{"formula": "Mo3Au5", "sg": "Pmm2", "xc": "r²SCAN", "unit cell volume (Z = 1) [Å³]": 135.3, "volume per atom [Å³]": 16.92}
{"formula": "HfZrIn", "sg": "P6₃/mmc", "xc": "BEEF-vdW", "unit-cell volume (Z = 2) [Å³]": 133.8}
{"formula": "Sr₂PtCu₃Sb₄", "sg": "P4̄m2", "xc": "r²SCAN", "unit-cell volume (10 atoms) [Å³]": 226.6}
{"formula": "CsCoPu₂S₄", "sg": "Cmcm", "xc": "r²SCAN", "unit-cell volume (32 atoms) [Å³]": 810.9}
{"formula": "Fe₃Al₂Sn", "sg": "P3̄m1", "xc": "MACE-MPA-0 (machine-learned potential)", "cell volume (6 atoms) [Å³]": 78.22}
{"formula": "Gd₂O₂Se", "sg": "P3̄m1", "xc": "MACE-MPA-0+D3(BJ) (machine-learned potential)", "unit cell volume (Z = 1) [Å³]": 88.65}
{"formula": "ScMnBr5", "sg": "C2/c", "xc": "HSE", "volume of the conventional unit cell (Z = 4) [Å³]": 962.1}
{"formula": "Ca₂SnPI₃", "sg": "P4/mmm", "xc": "MS2", "cell volume V [Å³]": 236.7, "number of formula units Z": 1}